* Ga₂AlBP₄ (I4̄2m): r²SCAN+D3(BJ) cell volume (Z = 2) 282.1 Å³
* Sr₂HgGe (Fm3̄m): revTPSS cell volume (Z = 4) 472.8 Å³
* CePdP (P6₃/mmc): HISS cell volume 122.6 Å³, number of formula units Z 2
* Ca₃NbBi₅ (P6₃/mcm): r2SCAN cell volume (18 atoms) 518.6 Å³
* Pb₇TcS₂₄ (Cm): r²SCAN+rVV10 cell volume (Z = 2) 1619 Å³
* In₂GaAsSb₂ (F222): PET-OMAD-S (machine-learned potential) cell volume 573.9 Å³, number of formula units Z 4
* Mg2Ag3PdZn2 (Fmmm): HSE06 cell volume (Z = 4) 529.0 Å³
* Mo₂WS₉ (P3̄m1): PBE+U cell volume (Z = 1) 308.5 Å³, volume per atom 25.71 Å³
* La4RuSn (C2/c): r2SCAN cell volume 760.3 Å³, number of formula units Z 4, volume per atom 31.68 Å³
* LiBaAs (P6̄m2): WC cell volume (Z = 1) 79.30 Å³, volume per atom 26.43 Å³
* CsIrS2 (P-3m1): optB86b-vdW cell volume 90.57 Å³, number of atoms in the cell 4
* Sc₃NiZn₂ (P4/mmm): PET-OMat-S (machine-learned potential) cell volume (Z = 1) 106.7 Å³
* VNi₂Si₃ (P4̄m2): SevenNet-l3i5 (machine-learned potential) cell volume 79.75 Å³, number of formula units Z 1, volume per atom 13.29 Å³
* La₇Pt₃ (P6₃mc): r2SCAN cell volume (Z = 2) 613.6 Å³
* Hg₅SeTe₄ (Imm2): PBEsol cell volume 668.3 Å³, number of atoms in the cell 20
* rubidium tetrabromozincate (Rb₂ZnBr₄) (Pnma): r²SCAN+rVV10 cell volume (Z = 4) 953.4 Å³, volume per atom 34.05 Å³
* Ba₂₄FeSn₇O₄₀ (C2): r²SCANh cell volume (Z = 2) 2719 Å³, volume per atom 18.88 Å³
* NaAgUSe₃ (Cmcm): r²SCAN+rVV10 cell volume 605.5 Å³, number of formula units Z 4
* Ti2CuAl (P3m1): r2SCAN cell volume (4 atoms) 61.69 Å³
* CoCu₂SiSe₄ (I4̄2m): MACE-MPA-0 (machine-learned potential) (remark: not the ground state) cell volume (Z = 2) 337.0 Å³
* In₂GaAlP₃Sb (Cm): SG4 cell volume 393.2 Å³, number of atoms in the cell 16
* SnO2 (P42/nmc): PBE cell volume (Z = 2) 70.97 Å³
* cadmium(II) chloride (CdCl₂) (R3̄m): LDA cell volume (hexagonal axes, Z = 3) 209.1 Å³
* HZO (HfZrO₄) (P4̄m2): vdW-DF3-opt2 cell volume (6 atoms) 67.08 Å³, volume per atom 11.18 Å³
* zincblende aluminum arsenide: CHGNet 0.3.0 (machine-learned potential) cell volume (8 atoms) 188.5 Å³
* La3Ni4Sn2 (C2/m): r2SCAN cell volume 386.8 Å³, number of atoms in the cell 18
* CdIn₅ (P4/mmm): HSE06 cell volume 156.3 Å³, number of formula units Z 1
* TaWMo₂P₄ (Pmm2): PBEsol cell volume 116.1 Å³, number of formula units Z 1
* SnSi₇ (R3): PET-OMat-S (machine-learned potential) cell volume (hexagonal axes) 476.4 Å³, number of formula units Z 3
* Ca2La3NpN6 (P-1): r2SCAN cell volume 201.5 Å³, number of formula units Z 1
* Cs₂PdBr₅ (I4mm): HSEsol cell volume (16 atoms) 592.8 Å³
* Ta3NbRh4In2 (Amm2): r2SCAN cell volume 338.1 Å³, number of formula units Z 2